Simulation summary

r²SCAN+rVV10 predicts that the AgGaSe2(110) [I-42d]/MgSiAs2(110) [I-42d] interface (remark: not checked against measurements) has a valence offset (film less substrate) of -0.09 eV and a conduction offset (film less substrate) of -0.72 eV.

r²SCAN+rVV10 with HSE06 band edges predicts that the NaTmS2(10-14) [R-3m]/CuGaS2(110) [I-42d] interface (remark: 4f levels left out) has a valence offset (film less substrate) of -1.36 eV and a conduction offset (film less substrate) of -0.380 eV.

r²SCAN+rVV10 with HSE06 band edges predicts that the Sc2O3(100) [Ia-3]/PbS(100) [Fm-3m] interface has a valence offset (film less substrate) of -2.68 eV.

r²SCAN+rVV10 with HSE06 band edges predicts that the YScO3(110) [Pnma]/GeSb2Te4(0001) [R-3m] interface has a valence offset (film less substrate) of -1.80 eV and a conduction offset (film less substrate) of 4.27 eV.